Calculated properties

- K2MnO2 (Ibam): HSE unit-cell volume 350.2 Å³, number of formula units Z 4
- Cd2AsBr (I-42d, #122): r²SCAN conventional cell volume 500.7 Å³, number of formula units Z 4, volume per atom 31.29 Å³
- Ga5P4Sb (I-4m2, #119): AM05 unit cell volume 433.2 Å³, number of formula units Z 2
- Sn2SiTeSe2S (Cm, #8): r²SCAN unit cell volume (14 atoms) 449.8 Å³
- Hg2ZnSeTe2 (P3m1, #156): vdW-DF volume of the conventional unit cell (Z = 1) 206.7 Å³, volume per atom 34.46 Å³
- PbSnSe2 (R-3m): GGA-PBEsol unit cell volume (hexagonal axes) 328.3 Å³, number of formula units Z 3
- MgTa2Sn (P4/mmm): WC unit cell volume 74.81 Å³, number of atoms in the cell 4
- Cs2LaBiS4 (P2/m, #10): SevenNet-l3i5 (machine-learned potential) volume of the conventional unit cell (Z = 1) 257.5 Å³
- Sr2C13O2 (P321): r2SCAN+rVV10 unit cell volume (Z = 4) 824.8 Å³
- Sn2SeTe (R-3m): GGA-PBEsol cell volume V (hexagonal axes) 351.0 Å³, number of formula units Z 3
- W2RuAg (Cmmm, #65): HSE unit cell volume (Z = 2) 121.2 Å³
- In2Te2S (Cc, #9): r2SCAN+rVV10 conventional cell volume (Z = 4) 659.0 Å³